Simulation summary

PBEsol gives Mg4CoIr3Sn4 intermetallic [I-42m, #121] a volume of the unit cell (Z = 2) of 453.8 Å³ and a volume per atom of 18.91 Å³. PBEsol gives Sn2SSe [R-3m, #166] a conventional cell volume (hexagonal axes, 12 atoms) of 299.8 Å³. SevenNet-l3i5 (machine-learned potential) predicts that the cadmium magnesium zinc telluride Cd2Mg7ZnTe10 [Pm, #6] has a volume of the conventional unit cell of 689.2 Å³ and a number of formula units Z of 1. r2SCAN predicts that InP3 [R-3m] has a unit-cell volume (hexagonal axes) of 489.6 Å³ and a number of formula units Z of 6. optB86b-vdW gives Ag3SO4F [P-43m] a cell volume V of 124.7 Å³ and a number of atoms in the cell of 9. HSE06+D3 predicts that Ca2AsI [R-3m, #166] has a unit cell volume (hexagonal axes) of 349.8 Å³ and a number of atoms in the cell of 12. PET-OMAD-S+D3(BJ) (machine-learned potential) predicts that SrCaNBr [R-3m] has a unit cell volume (hexagonal axes, Z = 6) of 499.4 Å³. PBEsol predicts that the potassium zinc phosphide KZnP [P63/mmc, #194] has a unit cell volume of 141.7 Å³, a number of atoms in the cell of 6 and a volume per atom of 23.61 Å³.